Computed values

Al2AsSb (P3m1), (11-20) surface, 8.3 Å film by vdW-DF3-opt1 -> surface electron affinity χ 3.93 eV
Sr3NF3 (Pm-3m), (100) surface, ending in Sr2NF over SrF2, from the bulk band edges by HSE06 -> surface electron affinity χ 0.32 eV
(001) FeVO4·H2O surface (P-1), top layer O, then O and FeH2, from the bulk band edges by r2SCAN+U -> surface electron affinity χ 4.89 eV
CsBi2F7, (100)-oriented film, ca. 7 Å thick, in the ordered crystal's own setting, outermost F sites occupied by Br by HSEsol -> electron affinity χ 3.55 eV
(100) MgRu2O6 surface (P42/mnm), top layer 2 O, then O, from the bulk band edges by HSE06 -> surface electron affinity χ 5.95 eV
(10-10) MoN2 surface (P-6m2), top layer Mo, then 2 N, from the bulk band edges by r2SCAN -> surface electron affinity χ 3.51 eV
(11-20) YbAl2Si2 surface (P-3m1), d_slab = 4.1 Å by r2SCAN -> surface electron affinity χ 3.91 eV
CaNb2O6 (C2/m), (001) surface, ending in O over Nb, O and O, from the bulk band edges by HSE06 -> surface electron affinity χ 2.25 eV
(0001) SrNi2(AsO4)2 surface (R-3), top layer half a layer of Sr, then O, from the bulk band edges by r2SCAN+U -> surface electron affinity χ 2.08 eV
SrLaO2(O2) (Cm), (100)-oriented surface, top layer O, then La, from the bulk band edges by HSE06 -> surface electron affinity χ 2.45 eV
(110) NaAuC2 surface (P4/mmm), d_slab = 13.1 Å by TASK -> surface electron affinity χ 3.16 eV
(001) YAgSe2 surface (P212121), top layer Se, then YAg, Se and Se, from the bulk band edges by r2SCAN -> surface electron affinity χ 4.43 eV
IrIn2BiO8 (Cmmm), (010) surface, 3.5 Å film by r2SCAN+rVV10 (remark: not the ground state) -> surface electron affinity χ 5.51 eV
(10-2) LaZnB5O10 surface (P21/c), top layer LaO, then BO, from the bulk band edges by HSE06 -> surface electron affinity χ -0.36 eV
(100) Ba3CaSb2O9 surface (C2/c), top layer half a layer of O, then half a layer of O and O, from the bulk band edges by r2SCAN -> surface electron affinity χ 1.98 eV
(010) Ga3AlSeTe5 surface (Cm), d_slab = 8.3 Å by r2SCAN+rVV10 -> surface electron affinity χ 3.97 eV
(001) Sr2LaSbO6 surface (P21/c), top layer O, then 2 Sr, O, 2 O, LaSb, 2 O, O, 2 Sr, O and O, from the bulk band edges by HSE06 -> surface electron affinity χ -0.34 eV
(110) ordered Mg0.25Hg0.75S surface (P-43m), top layer half a layer of Hg2S2, then MgHgS2, from the bulk band edges by r2SCAN+rVV10 -> surface electron affinity χ 6.34 eV
Zr2O(PO4)2 (Cmce), (201) surface, ending in O (out of ZrO) over 2 O, OP, Zr (out of ZrO) and O, from the bulk band edges by HSE06 -> surface electron affinity χ 3.39 eV
Yb2O2(CN2) (P-3m1), (01-11) surface, ending in O over N, from the bulk band edges by HSE06 -> surface electron affinity χ 2.55 eV
(10-10) La3MnGaS7 surface (P63), top layer S, then S and La, from the bulk band edges by r2SCAN -> surface electron affinity χ 3.56 eV
(010) brannerite-type MnV2O6 surface, top layer MnV2O6, then MnV2O6, from the bulk band edges by HSE06 -> surface electron affinity χ 4.36 eV
HgCdTe2 (Cm), (10-1) surface, ending in HgCdTe2 over HgCdTe2, from the bulk band edges by r2SCAN+rVV10 -> surface electron affinity χ 4.95 eV
(110) Fe2HfF8 surface (I-42m), d_slab = 7.0 Å by r2SCAN -> surface electron affinity χ 4.78 eV
Hg3STe2 (Cmc21), (010) surface, 3.8 Å film by r2SCAN -> surface electron affinity χ 4.15 eV
CoSb2O4 (P42/m), (100) surface, ending in SbO2 (out of Sb2O2) over Sb, O, O, 2 Co, O, O, Sb, SbO2, Sb2O2 and O, from the bulk band edges by r2SCAN+U -> surface electron affinity χ 4.08 eV
wolframite-type MgMoO4 (P2/c), (010) surface, 5.7 Å film by WC -> surface electron affinity χ 3.58 eV
Sr6Ni5O15 (R32), (11-20) surface, ending in 2 Sr over SrO2, from the bulk band edges by r2SCAN+U -> surface electron affinity χ 2.25 eV
SnAt2, sheet, two layers, parallel, At over Sn by rVV10 -> electron affinity χ 4.18 eV
tetragonal NbO(PO4), (001)-oriented surface, top layer O (out of NbO), then Nb (out of NbO) and 4 O, from the bulk band edges by HSE06 -> surface electron affinity χ 5.20 eV
Ga4As3P (P-43m), (110) surface, ending in Ga2As2 over Ga2AsP, from the bulk band edges by r2SCAN -> surface electron affinity χ 3.92 eV
K4Ru2OCl10 (I4/mmm), (101) surface, ending in half a plane of K over 2 Cl, from the bulk band edges by r2SCAN+rVV10 -> surface electron affinity χ 4.89 eV